{"compound": "Ca3Ni2In3 intermetallic", "space_group": "#12", "method": "r²SCAN", "shortest Ni–Ni distance [angstrom]": 2.49, "first-neighbor distance r(Ni–In) [angstrom]": 2.56, "first-neighbor distance r(Ca–Ni) [angstrom]": 2.71, "first-neighbor distance r(Ca–In) [angstrom]": 3.21}
{"compound": "Sc5NiAu4 intermetallic", "space_group": "#123", "method": "r²SCAN", "Sc 3d contribution to N(EF) in states per eV per Sc atom": 0.69, "Ni 3d contribution to N(EF) in states per eV per Ni atom": 0.48, "Au 5d contribution to N(EF) in states per eV per Au atom": 0.088}
{"compound": "film of trigonal SrMg2N2 (0001) on tetragonal CuGaS2 (101)", "method": "r²SCAN+rVV10 with HSE06 band edges", "VBO (film − the substrate) [eV]": -0.0751, "CBO (film − the substrate) [eV]": 0.687}
{"compound": "NbCo7 intermetallic", "space_group": "#225", "method": "r²SCAN", "mean atomic volume [Å3/atom]": 12}
{"compound": "GaN–a-Al0.9Tm0.1O1.5 interface", "method": "r²SCAN", "remark": "a learned potential made the glass", "ρ (insulator) [g/cm3]": 3.65, "optical dielectric constant of the insulator": 2.75}
{"compound": "YAlB4", "space_group": "Pbam", "method": "r²SCAN", "magnetic moment per atom [Bohr magnetons per atom]": 0.0}
{"compound": "lanthanum lutetium rhodium oxide (La2LuRhO6)", "space_group": "#14", "method": "r²SCAN", "principal EFG component Vzz at the La site [×10²¹ V/m²]": -12.3, "EFG asymmetry parameter η at the La site": 0.20, "magnitude of the La quadrupole coupling constant [MHz]": 61.1, "highest NQR transition frequency for La [MHz]": 13.1, "principal EFG component Vzz at the Lu site [×10²¹ V/m²]": 2.10, "EFG asymmetry parameter η at the Lu site": 0.75}
{"compound": "UC10O2N2H10Cl4", "space_group": "#2", "method": "r²SCAN+rVV10 shifted to the HSE06 gap", "index of refraction at 52° to the a-axis for a wavelength of 589 nm": 1.69, "index of refraction at 48° to the a-axis for a wavelength of 589 nm": 1.94, "principal index of refraction at λ = 589 nm with vibration direction 32° from c": 2.03}
{"compound": "ScNiPtAl intermetallic", "space_group": "#216", "method": "r²SCAN", "intensity reflection coefficient at 450 nm [%]": 41, "intensity reflection coefficient at 550 nm [%]": 39, "intensity reflection coefficient at 633 nm [%]": 53, "intensity reflection coefficient at 650 nm [%]": 54}
{"compound": "I1 O1 U1", "space_group": "#12", "method": "r²SCAN+rVV10", "magnitude of the spin contribution to the uranium magnetic moment in the presence of SOC [Bohr magnetons]": 2.16}
{"compound": "ordered Sc3AsTe0.5Se1.5", "space_group": "#12", "method": "r²SCAN", "Te 5s orbital occupancy per atom": 1.7, "centre of gravity of the occupied Te 5s states with respect to the Fermi energy [eV]": -12.84, "Te 5p orbital occupancy per atom": 4.7, "centre of gravity of the occupied Te 5p states with respect to the Fermi energy [eV]": -4.39, "Se 4p orbital occupancy per atom": 4.8, "centre of gravity of the occupied Se 4p states with respect to the Fermi energy [eV]": -5.00}
{"compound": "1T-palladium disulfide", "method": "r²SCAN+rVV10", "bare Drude plasma energy [eV]": 2.35, "total solar absorptance of an opaque surface [%]": 41, "luminous transmittance of a 10 nm thick film [%]": 16, "hyperbolic bandwidth [eV]": 0.00, "interband ε2 averaged over 800–2500 nm": 33}
{"compound": "Nb2AgCo3 intermetallic", "space_group": "#166", "method": "MACE-MPA-0 (machine-learned potential)", "lowest Γ-point phonon frequency excluding acoustic modes (imaginary reported as negative) [1/cm]": -35.92}
{"compound": "amorphous Ge22Nb78", "method": "r²SCAN", "remark": "a learned potential made the glass; not converged", "thermoelectric power at 300 K [μV/K]": 3.3}
{"compound": "Zn4SeS2Te", "space_group": "Cm", "system": "+1.2% uniaxial strain along [100]", "method": "HSE", "unit-cell parameter a [angstrom]": 15.06, "b lattice parameter [angstrom]": 4.002, "unit-cell edge length c [angstrom]": 6.947, "density [g/cm3]": 4.796, "avg. NN distance rNN [angstrom]": 2.411, "distance from selenium to the closest atom in its first coordination shell [angstrom]": 2.451}
{"compound": "tialite (aluminium titanate)", "system": "nitrogen substituting for oxygen", "method": "r²SCAN, against HSE06's band edges", "donor ionization energy [eV]": 2.50, "acceptor level above the VBM [eV]": 2.25, "distance of the deepest charge transition level from the closer band edge [eV]": 2.25}